DFT results

With PBEsol+DMFT, we obtain for the (110) surface of tetragonal intermetallic PtNi₈ (I4/mmm, tetragonal) (10.6 Å film) an electronic specific heat coefficient of 258.12 mJ/(mol K²).

With PBEsol+DMFT, we obtain for a (111)-oriented film of manganese nitride (Mn₈N) (about 8 Å thick, with Fe for the outermost Mn) an electronic specific heat coefficient of 138.42 mJ/(mol K²).

Calculations on monoclinic titanium niobium nitride (TiNb₂N₃) (Cm, monoclinic) with PBEsol+DMFT yield an electronic specific heat coefficient of 10.146 mJ/(mol K²).

With PBEsol+DMFT, we obtain for tetragonal niobium ruthenium silicide (NbRu₃Si₂) (P4/mmm, tetragonal) an electronic specific heat coefficient of 8.424 mJ/(mol K²).

Calculations on CaCo2SiSb (I4mm) with PBEsol+DMFT yield an electronic specific heat coefficient of 11.525 mJ/(mol K²).

With PBEsol+DMFT, we obtain for corundum-type vanadium trioxide (V2O3) (R3̄c, rhombohedral) an electronic specific heat coefficient of 77.25 mJ/(mol K²).

Calculations on MoCo2 (Fd-3m) with PBEsol+DMFT yield an electronic specific heat coefficient of 26.607 mJ/(mol K²).

Calculations on Cr2NiAg (P4/mmm) (on the lattice of Cr2NiCu) with PBEsol+DMFT yield an electronic specific heat coefficient of 20.500 mJ/(mol K²).

With PBEsol+DMFT, we obtain for H-phase AlTi₂N an electronic specific heat coefficient of 5.228 mJ/(mol K²). Experimentally, it has a Sommerfeld coefficient of 5.92 mJ/(mol K²) (MAX phase, low-temperature heat capacity).

With PBEsol+DMFT, we obtain for VRhSb (F-43m) an electronic specific heat coefficient of 27.999 mJ/(mol K²).

With PBEsol+DMFT, we obtain for hexagonal intermetallic Y₂TiPd₆ (P6/mmm, hexagonal) (on the lattice of Y2TiCu6) an electronic specific heat coefficient of 20.601 mJ/(mol K²).

Calculations on hexagonal titanium bismuth phosphide (Ti₆Bi₂P) (P6̄2m, hexagonal) with PBEsol+DMFT yield an electronic specific heat coefficient of 30.114 mJ/(mol K²).